Simulation summary

Calculations on FeTiHf (space group No. 74) with DFT (r2SCAN) yield a Re ε_r at 633 nm wavelength of 0.96 and an optical dielectric constant (imaginary part, 633 nm) of 29. Calculations on Zr2Ni2As3 (space group C2/m) with DFT (r2SCAN) yield a Re ε_r at 633 nm wavelength of 2.9 and an optical dielectric constant (imaginary part, 633 nm) of 17. With DFT (r2SCAN), we obtain for MgIn4Sn3 (space group Immm) a Re ε_r at 633 nm wavelength of -35 and an optical dielectric constant (imaginary part, 633 nm) of 21. Calculations on In2Nb2Ti4C (space group No. 139) with DFT (r2SCAN) yield a Re ε_r at 633 nm wavelength of 3.1 and an optical dielectric constant (imaginary part, 633 nm) of 22. Calculations on Hf2MoIr (space group Fm-3m) with DFT (r2SCAN) yield a Re ε_r at 633 nm wavelength of 5.9 and an optical dielectric constant (imaginary part, 633 nm) of 25. Calculations on In9Pd2Sr3 (space group No. 71) with DFT (r2SCAN) yield a Re ε_r at 633 nm wavelength of -4.5 and an optical dielectric constant (imaginary part, 633 nm) of 21. Calculations on GaMgSr (space group No. 12) with DFT (r2SCAN) yield a Re ε_r at 633 nm wavelength of -6.3 and an optical dielectric constant (imaginary part, 633 nm) of 19. Calculations on Eu4AsSe3 (space group No. 139) with r²SCAN+rVV10 yield a Re ε_r at 633 nm wavelength of 6.0 and an optical dielectric constant (imaginary part, 633 nm) of 2.8. With r²SCAN+rVV10, we obtain for La3GaO (space group Pm-3m) a Re ε_r at 633 nm wavelength of -11 and an optical dielectric constant (imaginary part, 633 nm) of 21. Calculations on AuPtLaSi2 (space group No. 129) with DFT (r2SCAN) yield a Re ε_r at 633 nm wavelength of 3.8 and an optical dielectric constant (imaginary part, 633 nm) of 15. Calculations on Nb3TaHf (space group No. 63) with DFT (r2SCAN) yield a Re ε_r at 633 nm wavelength of -6.3 and an optical dielectric constant (imaginary part, 633 nm) of 9.4. With DFT (r2SCAN), we obtain for ZrHf2Sc3 (space group No. 11) a Re ε_r at 633 nm wavelength of 4.9 and an optical dielectric constant (imaginary part, 633 nm) of 21. With DFT (r2SCAN), we obtain for ZnPd (space group No. 12) a Re ε_r at 633 nm wavelength of -8.2 and an optical dielectric constant (imaginary part, 633 nm) of 13. Calculations on Zn5Pd2Sc4 (space group No. 10) with DFT (r2SCAN) yield a Re ε_r at 633 nm wavelength of -9.1 and an optical dielectric constant (imaginary part, 633 nm) of 12. With DFT (r2SCAN), we obtain for Ga3Cu8La3 (space group No. 12) a Re ε_r at 633 nm wavelength of -4.8 and an optical dielectric constant (imaginary part, 633 nm) of 17. Calculations on InRh4Ta3 (space group No. 51) with DFT (r2SCAN) yield a Re ε_r at 633 nm wavelength of 0.32 and an optical dielectric constant (imaginary part, 633 nm) of 24. With DFT (r2SCAN), we obtain for AuAg6 (space group No. 166) a Re ε_r at 633 nm wavelength of -18 and an optical dielectric constant (imaginary part, 633 nm) of 1.7. With DFT (r2SCAN), we obtain for MgNb3S6 (space group P6322) a Re ε_r at 633 nm wavelength of 15 and an optical dielectric constant (imaginary part, 633 nm) of 2.3. Calculations on Au2RbCs4H (space group No. 12) with DFT (r2SCAN) yield a Re ε_r at 633 nm wavelength of 0.82 and an optical dielectric constant (imaginary part, 633 nm) of 1.7. Calculations on NbHfAs (space group No. 62) with DFT (r2SCAN) yield a Re ε_r at 633 nm wavelength of 5.0 and an optical dielectric constant (imaginary part, 633 nm) of 23. Calculations on RhLa2Si (space group No. 11) with DFT (r2SCAN) yield a Re ε_r at 633 nm wavelength of 3.2 and an optical dielectric constant (imaginary part, 633 nm) of 17. Calculations on Sn3RuLa (space group No. 223) with DFT (r2SCAN) yield a Re ε_r at 633 nm wavelength of 3.3 and an optical dielectric constant (imaginary part, 633 nm) of 27. With DFT (r2SCAN), we obtain for Al7Cu2Zr3 (space group No. 166) a Re ε_r at 633 nm wavelength of 4.3 and an optical dielectric constant (imaginary part, 633 nm) of 26. With DFT (r2SCAN), we obtain for Sn4GaIn (space group No. 71) a Re ε_r at 633 nm wavelength of -37 and an optical dielectric constant (imaginary part, 633 nm) of 24. With DFT (r2SCAN), we obtain for YCe3N4 (space group No. 65) a Re ε_r at 633 nm wavelength of 8.1 and an optical dielectric constant (imaginary part, 633 nm) of 4.0. With r²SCAN+rVV10, we obtain for RhMgBa2 (space group No. 160) a Re ε_r at 633 nm wavelength of -0.82 and an optical dielectric constant (imaginary part, 633 nm) of 12. Calculations on ZnNi4Fe3 (space group No. 47) with DFT (r2SCAN) yield a Re ε_r at 633 nm wavelength of -5.9 and an optical dielectric constant (imaginary part, 633 nm) of 24. With DFT (r2SCAN), we obtain for Ru3V2Zr (space group No. 123) a Re ε_r at 633 nm wavelength of 20 and an optical dielectric constant (imaginary part, 633 nm) of 46. Calculations on InZnSr2 (space group No. 123) with DFT (r2SCAN) yield a Re ε_r at 633 nm wavelength of -6.5 and an optical dielectric constant (imaginary part, 633 nm) of 12. Calculations on AgRhLa (space group No. 63) with DFT (r2SCAN) yield a Re ε_r at 633 nm wavelength of -1.6 and an optical dielectric constant (imaginary part, 633 nm) of 19. Calculations on Ni3FeB2 (space group No. 42) with DFT (r2SCAN) yield a Re ε_r at 633 nm wavelength of 1.1 and an optical dielectric constant (imaginary part, 633 nm) of 22. With DFT (r2SCAN), we obtain for Al4CoCa2Ge2 (space group No. 139) a Re ε_r at 633 nm wavelength of 11 and an optical dielectric constant (imaginary part, 633 nm) of 16.